Computed values

With r²SCAN+rVV10, we obtain for C6H16Br4N2Pb in P21/c an electron mass within layers of 0.34 m_e, an electron density of states mass of 1.1 m_e, an effective density of conduction states at 300 K of 2.7e+19 per cm³, a distance to the next conduction band of 0.31 eV, a hole mass of 0.64 m_e and a hole mass within layers of 0.43 m_e. Calculations on GaS in C2/m with r²SCAN+rVV10 yield an electron mass within layers of 0.33 m_e, an electron density of states mass of 0.40 m_e, an effective density of conduction states at 300 K of 6.3e+18 per cm³, a distance to the next conduction band of 0.27 eV, a hole mass of 0.93 m_e and a hole mass within layers of 1.8 m_e. With r²SCAN+rVV10, we obtain for Na$_{2}$AgCeBr$_{8}$ in P$\bar{1}$ an electron mass within layers of 26 m_e, an electron density of states mass of 10 m_e, an effective density of conduction states at 300 K of 7.9e+20 per cm³, a distance to the next conduction band of its spin of 0.07 eV, a hole mass of 9.7 m_e and a hole mass within layers of 7.0 m_e. Calculations on HgC$_{10}$N$_{2}$H$_{8}$Br$_{2}$ in Cmmm with r²SCAN+rVV10 yield an electron mass within layers of 2.0 m_e, an electron density of states mass of 3.6 m_e, an effective density of conduction states at 300 K of 1.7e+20 per cm³, a distance to the next conduction band of 1.14 eV, a hole mass of 1.3 m_e and a hole mass within layers of 0.88 m_e. With r²SCAN+rVV10, we obtain for CuPdCl6 in C2/m an electron mass within layers of 4.0 m_e, an electron density of states mass of 12 m_e, an effective density of conduction states at 300 K of 1.1e+21 per cm³, a distance to the next conduction band of its spin of 0.00 eV, a hole mass of 1.7 m_e and a hole mass within layers of 1.1 m_e. Calculations on ZnF$_{2}$ in Cmce with r²SCAN+rVV10 yield an electron mass within layers of 0.47 m_e, an electron density of states mass of 0.50 m_e, an effective density of conduction states at 300 K of 8.8e+18 per cm³, a distance to the next conduction band of 1.56 eV, a hole mass of 4.5 m_e and a hole mass within layers of 3.3 m_e. With r²SCAN+rVV10, we obtain for Tl2ReBr2F4 in C2/m an electron mass within layers of 12 m_e, an electron density of states mass of 6.8 m_e, an effective density of conduction states at 300 K of 4.5e+20 per cm³, a distance to the next conduction band of its spin of 0.00 eV, a hole mass of 33 m_e and a hole mass within layers of 23 m_e. Calculations on SrH4P2O6 in P-1 with r²SCAN+rVV10 yield an electron mass within layers of 2.4 m_e, an electron density of states mass of 5.1 m_e, an effective density of conduction states at 300 K of 2.9e+20 per cm³, a distance to the next conduction band of 0.01 eV, a hole mass of 7.4 m_e and a hole mass within layers of 6.0 m_e. Calculations on WNCl3 in P-1 with r²SCAN+rVV10 yield an electron mass within layers of 5.7 m_e, an electron density of states mass of 11 m_e, an effective density of conduction states at 300 K of 8.9e+20 per cm³, a distance to the next conduction band of 0.01 eV, a hole mass of 2.6 m_e and a hole mass within layers of 1.8 m_e. With r²SCAN+rVV10, we obtain for PbSnBr$_{4}$ in C2/m an electron mass within layers of 0.33 m_e, an electron density of states mass of 0.49 m_e, an effective density of conduction states at 300 K of 8.6e+18 per cm³, a distance to the next conduction band of 0.78 eV, a hole mass of 1.2 m_e and a hole mass within layers of 1.1 m_e. Calculations on AgSbSBr$_{2}$ in Cmcm with r²SCAN+rVV10 yield an electron mass within layers of 0.22 m_e, an electron density of states mass of 0.66 m_e, an effective density of conduction states at 300 K of 1.3e+19 per cm³, a distance to the next conduction band of 0.84 eV, a hole mass of 0.95 m_e and a hole mass within layers of 1.1 m_e. With r²SCAN+rVV10, we obtain for Na$_{2}$H$_{2}$P$_{2}$O$_{7}$·6H$_{2}$O in C2/c an electron mass within layers of 0.53 m_e, an electron density of states mass of 0.52 m_e, an effective density of conduction states at 300 K of 9.3e+18 per cm³, a distance to the next conduction band of 1.01 eV, a hole mass of 15 m_e and a hole mass within layers of 36 m_e. Calculations on YVSeS3 in P-1 with r²SCAN+rVV10 yield an electron mass within layers of 1.6 m_e, an electron density of states mass of 3.8 m_e, an effective density of conduction states at 300 K of 1.8e+20 per cm³, a distance to the next conduction band of 0.26 eV, a hole mass of 1.9 m_e and a hole mass within layers of 1.6 m_e. With r²SCAN+rVV10, we obtain for SrNi(CN)$_{4}$·5H$_{2}$O in C2/m an electron mass within layers of 2.6 m_e, an electron density of states mass of 2.4 m_e, an effective density of conduction states at 300 K of 9.3e+19 per cm³, a distance to the next conduction band of 1.23 eV, a hole mass of 2.7 m_e and a hole density of states mass of 7.5 m_e. Calculations on AgAuBr2 in C2/m with r²SCAN+rVV10 yield an electron mass within layers of 0.46 m_e, an electron density of states mass of 1.1 m_e, an effective density of conduction states at 300 K of 2.7e+19 per cm³, a distance to the next conduction band of 1.32 eV, a hole mass of 0.85 m_e and a hole mass within layers of 0.77 m_e.